{"formula": "Mn3B4", "sg": "#71", "xc": "revTPSS", "unit-cell volume (Z = 2) [Å³]": 109.1}
{"formula": "In3TeSeS2", "sg": "#1", "xc": "r²SCAN", "conventional cell volume [Å³]": 177.6, "number of formula units Z": 1}
{"formula": "Ba2RuFeO6", "sg": "#139", "xc": "PET-OMat-S (machine-learned potential)", "volume of the conventional unit cell [Å³]": 265.2, "number of formula units Z": 2}
{"formula": "MgCu3O4", "sg": "#156", "xc": "PET-OMat-S (machine-learned potential)", "unit cell volume (Z = 1) [Å³]": 94.20}
{"formula": "NiAs", "sg": "F-43m", "xc": "GGA-PBE", "conventional cell volume (8 atoms) [Å³]": 148.6}
{"formula": "TiVC2", "sg": "#227", "xc": "r²SCAN", "volume of the conventional unit cell (Z = 16) [Å³]": 606.1, "volume per atom [Å³]": 9.470}
{"formula": "beta-Si3N4", "xc": "GGA-PBE", "unit cell volume [Å³]": 150.2, "number of atoms in the cell": 14}
{"formula": "Sc3ZnAlIn", "sg": "#139", "xc": "PET-MAD-S 1.6 (machine-learned potential)", "volume of the conventional unit cell [Å³]": 483.0, "number of atoms in the cell": 24}
{"formula": "GeHfO4", "sg": "#65", "xc": "GGA-PBE", "unit-cell volume [Å³]": 136.4, "number of atoms in the cell": 12}
{"formula": "NaCl-type HfC", "xc": "RPBE", "conventional cell volume (Z = 4) [Å³]": 102.2}
{"formula": "1T-TiSe2", "sg": "#164", "xc": "rev-vdW-DF2", "volume of the unit cell [Å³]": 64.19, "number of formula units Z": 1}
{"formula": "CdTiSiO5", "sg": "#15", "xc": "HSE06+D3", "unit cell volume [Å³]": 355.8, "number of atoms in the cell": 32}
{"formula": "LaPr3Al4O12", "sg": "#155", "xc": "r²SCAN", "cell volume V (hexagonal axes) [Å³]": 647.4, "number of formula units Z": 3}
{"formula": "LiTl2GaF6", "sg": "P-3m1", "xc": "GGA-PBEsol", "unit cell volume (Z = 1) [Å³]": 151.0, "volume per atom [Å³]": 15.10}
{"formula": "CuAgAl2S3Te", "sg": "Cm", "xc": "r²SCAN", "volume of the conventional unit cell [Å³]": 345.6, "number of atoms in the cell": 16, "volume per atom [Å³]": 21.60}
{"formula": "BiSe3", "sg": "#160", "xc": "PBE+D4", "cell volume (hexagonal axes, Z = 3) [Å³]": 303.0, "volume per atom [Å³]": 25.25}
{"formula": "Mg2AgO6I", "sg": "#146", "xc": "r²SCAN", "cell volume V (hexagonal axes) [Å³]": 335.7, "number of atoms in the cell": 30, "volume per atom [Å³]": 11.19}
{"formula": "TiRhCu2Ni2", "sg": "Imm2", "xc": "r²SCAN", "unit-cell volume (12 atoms) [Å³]": 145.5}
{"formula": "Zn6S5Te", "sg": "C2", "xc": "r2SCAN+D3(BJ)-ATM", "volume of the unit cell (Z = 2) [Å³]": 495.8}
{"formula": "BaSrSbCl", "sg": "#160", "xc": "PET-MAD-S 1.6 (machine-learned potential)", "unit cell volume (hexagonal axes, Z = 3) [Å³]": 453.7}
{"formula": "C15H15NSe2", "sg": "#2", "xc": "r2SCAN+rVV10", "unit cell volume (66 atoms) [Å³]": 648.8, "volume per atom [Å³]": 9.830}
{"formula": "TaPd2", "sg": "#71", "xc": "r²SCAN", "volume of the conventional unit cell (Z = 2) [Å³]": 93.21}
{"formula": "CsInZrF6", "sg": "#5", "xc": "GGA-PBEsol", "cell volume [Å³]": 423.5, "number of formula units Z": 2, "volume per atom [Å³]": 23.53}
{"formula": "In3AlP2As2", "sg": "#8", "xc": "GGA-PBEsol", "unit cell volume (16 atoms) [Å³]": 405.7}